Computed values

[PET-OMat-S (machine-learned potential)] AsB₂P in P-4m2: softest optical mode frequency at q = 0 (negative if unstable) = 253.3 cm-1
[r2SCAN] ZnSb2O6 in P42/mnm: oxygen 2p occupation number per atom = 5.1, centroid of the occupied O 2p PDOS (E_VBM = 0) = -2.77 eV
[r2SCAN] AuHfPt in P4/nmm: volume-specific absorption cross-section σ_abs/V of a small sphere in H₂O (400–700 nm) = 7.9 μm²/μm³, volume-specific absorption cross-section σ_abs/V of a small sphere in H₂O (700–1350 nm) = 7.5 μm²/μm³
[r2SCAN+rVV10] non-crystalline Sn₀.₃₉Zn₀.₃₉Ga₀.₂₂O₁.₅ (remark: a learned potential made the glass): specific heat capacity in the harmonic approximation at 500 K = 0.504 kJ/(kg K), specific heat capacity in the harmonic approximation at 600 K = 0.520 kJ/(kg K)
[HSE06] B₆CrO₁₈Sr₆Y in R-3: calculated direct gap Eg^dir = 5.40 eV
[TASK] ReS₃SeW, freestanding sheet, -2% uniaxial strain along the shortest lattice vector (remark: doubtful): work function = 4.14 eV
[rev-vdW-DF2] Ca₃Mo₂O₁₀Pb in Pmm2: strong-absorption onset (α = 10 μm⁻¹) = 2.777 eV, optical reflectance for 589 nm light = 15.77 %, refractive index n (λ = 589 nm) = 2.317, imaginary part of the refractive index at 589 nm = 0.000, refractive index n (λ = 193 nm) = 2.200, imaginary part of the refractive index at 193 nm = 1.232
[r2SCAN] MnS₃Zr in P2₁/m: RMS atomic displacement (Mn, a axis, 298 K) = 0.095 Å, Mn rms displacement from equilibrium along b, ⟨u_b²⟩^(1/2), at 298 K = 0.100 Å, Mn c-axis RMS displacement at 298 K = 0.103 Å, RMS atomic displacement (Zr, a axis, 298 K) = 0.075 Å, Zr rms displacement from equilibrium along b, ⟨u_b²⟩^(1/2), at 298 K = 0.065 Å, Zr c-axis RMS displacement at 298 K = 0.071 Å
[PET-OMAD-S+D3(BJ) (machine-learned potential)] Ga3AlP4 in R3m: softest optical mode frequency at q = 0 (negative if unstable) = 59.20 cm-1, lattice thermal conductivity (κxx + κyy + κzz)/3 at 300 K = 48.83 W/(m·K), lattice thermal conductivity κ⊥ (normal to c) at 300 K = 54.14 W/(m·K), orientation-averaged phonon thermal conductivity at 300 K for isotopically pure material = 50.94 W/(m·K)
[r2SCAN] AlCrO₆Pt in P4₂nm, T = 600 K (remark: metallic, and in good metals electrons carry most of the heat; the lattice part leaves out scattering by electrons, so may be too high): single-grain lattice thermal conductivity κl (a axis, 100 nm grain) = 7.5 W/(m·K), single-grain lattice thermal conductivity κl (b axis, 100 nm grain) = 7.5 W/(m·K), lattice contribution to the thermal conductivity along c within one grain of size 100 nm = 8.4 W/(m·K)
[r2SCAN+U] Cs2K4Fe2O5 in C2/m: shear modulus of elasticity = 13.4 GPa, modulus of elasticity = 35.9 GPa, Poisson ratio (ν) = 0.34, density = 3.70 g/cc, bulk modulus = 36.4 GPa, universal anisotropy index A^U = 2.5
[HSE06] vacancy-ordered double perovskite cesium hafnium bromide: calculated electronic band gap = 4.45 eV
[r2SCAN] AsPb₃Zr₅ in P6₃/mcm: ρ × λ (worst axis) = 33.1 ×10⁻¹⁶ Ω m²
[r2SCAN] BaCoSn₃ in I4mm: C11 = 95.8 GPa, C12 = 28.4 GPa, C13 = 36.4 GPa, C33 = 107 GPa, C44 = 31.7 GPa, C66 = 41.8 GPa
[r2SCAN+rVV10] manganese diselenide (MnSe₂) in R-3m: manganese 3d occupation number per atom = 5.3, occupied Mn 3d band centre relative to EF = -3.68 eV, selenium 4p occupation number per atom = 4.5, occupied Se 4p band centre relative to EF = -3.21 eV
[r2SCAN] CmPtAs in P-6m2: average volume per atom = 21.1 Å³/atom
[r2SCAN] KNa₂NpO₄ in Fmmm: energy offset ΔE to the next same-spin valence band = 0.13 eV
[r2SCAN+rVV10] GdPS₃Se in P2₁/m: electron effective mass m* along a direction tilted 3° from the reciprocal axis a* = 0.95 m0, effective electron mass in the b direction = 1.0 m0, electron effective mass along a direction 3° from [001] = 2.5 m0
[r2SCAN] Ni₄P₄Ti₂Zr in Pm: ε2^inter(3 eV) = 15, ε2^inter(5 eV) = 9.7
[HSE06] ordered Hf₀.₅Zr₀.₅O₂ in Pc, Sc_{Hf}-Mg_{Hf} complex, ordered alloy (remark: the host may rearrange around Mg_Hf–Sc_Hf(+2); the host may rearrange around Mg_Hf–Sc_Hf(+1)): charge-state transition level (+/2+) referenced to the VBM = 0.50 eV, charge-state transition level (+/2+) under the CBM = 5.08 eV
[r2SCAN] Cu₂Sb₃(10-11) surface in R-3c, t_film = 5.6 Å (remark: doubtful: it includes the strain energy of another functional's geometry): surface energy σ = 0.37 J/m²
[r2SCAN] Al₃LaNi in Pnma: ⟨q_Bader⟩(La) = 1.17 e, ⟨q_Bader⟩(Ni) = -3.13 e, ⟨q_Bader⟩(Al) = 0.65 e
[SevenNet-l3i5 (machine-learned potential)] AuMg₄Rh in P4/mmm (remark: doubtful: it relaxed to a cell whose proportions differ from the given one's by over 8%): formation energy = -0.43 eV per atom
[r2SCAN shifted to the HSE06 gap] IrLi₂O₆Pb in R3: ordinary index no at 589 nm (E ⊥ c) = 3.00, refractive index nc at 589 nm = 2.55
[r2SCAN+rVV10] C₇H₉CuNO₇P₂ in P-1: C11 = 63.8 GPa, C12 = 22.3 GPa, C13 = 22.4 GPa, C22 = 95.3 GPa, C23 = 21.9 GPa, C33 = 46.9 GPa
[r2SCAN] F₈GdLi₂Y in I-4: gadolinium 5d occupation number per atom = 0.9, centroid of the occupied Gd 5d PDOS (E_VBM = 0) = -2.34 eV, gadolinium 4f occupation number per atom = 7.0, centroid of the occupied Gd 4f PDOS (E_VBM = 0) = -0.50 eV, yttrium 4d occupation number per atom = 0.9, centroid of the occupied Y 4d PDOS (E_VBM = 0) = -2.34 eV
[r2SCAN+rVV10 with HSE06 band edges] In₂MoO₁₀Te₂ in P2₁/c, Oᵢ defect: charge-state transition level (0/2+) referenced to the VBM = 1.26 eV, charge-state transition level (0/2+) under the CBM = 2.66 eV, charge-state transition level (2-/0) referenced to the VBM = 2.17 eV, charge-state transition level (2-/0) under the CBM = 1.74 eV
[r2SCAN] RbLiU2S5 in I4/mcm: rubidium 4p occupation number per atom = 6.0, centroid of the occupied Rb 4p PDOS (E_VBM = 0) = -10.69 eV, uranium 6d occupation number per atom = 2.3, uranium 5f occupation number per atom = 2.8, centroid of the occupied U 5f PDOS (E_VBM = 0) = -0.81 eV, sulfur 3p occupation number per atom = 4.6
[r2SCAN+rVV10 with HSE06 band edges] RbS₂Sb in P-1, Rbᵢ defect, at the defect's most favorable μ limit (remark: further charges may be stable): formation energy (charge +1, Fermi level at VBM) = 0.90 eV
[r2SCAN] AlGePt₂Sr in P4/nmm: electric field gradient Vzz at Sr = 1.29 ×10²¹ V/m², Sr quadrupolar asymmetry parameter ηQ = 0.00, abs(CQ) for Sr = 9.53 MHz, highest nuclear quadrupole resonance frequency of strontium = 1.59 MHz, electric field gradient Vzz at Al = -0.80 ×10²¹ V/m², Al quadrupolar asymmetry parameter ηQ = 0.00
[GAM] AgCl₆Na₂Tl in R3: calculated electronic band gap = 1.29 eV
[r2SCAN+D3(BJ)] ordered ZrSe₀.₅Te₁.₅ in P-3m1, freestanding sheet, number of layers: 3: calculated electronic band gap = 0.00 eV